Computed values

R-3c GaF3(10-14) on Pm-3m BaSnO3(110); r2SCAN+rVV10; separation work 2.14 J/m^2; minimum atom–atom distance between film and substrate 1.79 angstrom; interface dipole barrier 2.95 eV
Ca3C3Se (space group Cmmm); r²SCAN; E_f -0.73 eV atom⁻¹
HfP2S6 (space group Fdd2); r2SCAN and r2SCAN+rVV10 (remark: signs depend on the cell's orientation); electronic contribution to the Pockels coefficient r23 2.47 pm/V; electronic contribution to the Pockels coefficient r42 2.05 pm/V; electronic contribution to the Pockels coefficient r33 -0.83 pm/V; electronic contribution to the Pockels coefficient r13 0.00 pm/V; electronic contribution to the Pockels coefficient r51 0.00 pm/V
Ca2Au3Sn2 (space group R-3m); r²SCAN (remark: metallic, and in good metals electrons carry most of the heat); bulk/shear modulus ratio 2.53; longitudinal speed of sound 3.27 km/s; sound velocity vT (shear mode) 1.66 km/s; Debye sound velocity vD 1.86 km/s; T_Debye 195 K; minimum phonon thermal conductivity 0.46 W/(m K)
CaPd3Cu8 (space group P3m1); r²SCAN; average Ca Bader charge 1.33 e; average Pd Bader charge -0.33 e; average Cu Bader charge -0.04 e
BGO (Bi4Ge3O12), N_O; r2SCAN with HSE06 band edges; free-to-bound emission linewidth at room temperature (electron capture in charge state 0) 0.63 eV
Ti6P2O (space group C2/m); r²SCAN; E_f -1.43 eV atom⁻¹
layered hexagonal MgMoN2, p-type conduction; HSE06 with spin–orbit coupling; thermopower S with 1e+18 carriers/cm³ at 600 K 490 μV K⁻¹; thermopower S with 1e+19 carriers/cm³ at 600 K 294 μV K⁻¹; thermopower S with 1e+20 carriers/cm³ at 600 K 123 μV K⁻¹
Ta4ZnGeC2 (space group P-6m2); PET-OMAD-S (machine-learned potential); lowest zone-center optical phonon frequency (negative if imaginary) 60.19 1/cm
La2Ni3PtP4 (space group P-4m2); r²SCAN; nearest-neighbour bond length d(Ni–P) 2.31 angstrom; nearest-neighbour bond length d(Pt–P) 2.44 angstrom; nearest-neighbour bond length d(La–P) 3.06 angstrom
NiPtF6 (space group Fm-3m); r2SCAN+U; max. atomic-sphere spin moment ms 1.74 μ_B
MgZn2(AsO4)2 (space group P21/c), H_i; r2SCAN with HSE06 band edges; PL FWHM (300 K, hole capture, initial charge -1) 0.75 eV